DFT results

molybdenum chromium arsenide (MoCrAs$_{2}$) (space group #44) by DFT-r2SCAN → distance to the convex hull 146 meV per atom, cohesion energy 3.93 eV per atom, total density of states (TDOS) at E$_{F}$ 0.33 per eV per atom, band value of the electronic specific heat coefficient 3.16 mJ/(mol K²), mass density 7.81 g/cm^3
Rb3CuCd2Cl9 (space group P-3m1) by r²SCAN+rVV10 → distance to the convex hull 39 meV per atom, cohesion energy 3.07 eV per atom, total density of states (TDOS) at E$_{F}$ 0.15 per eV per atom, band value of the electronic specific heat coefficient 5.2 mJ/(mol K²), mass density 3.70 g/cm^3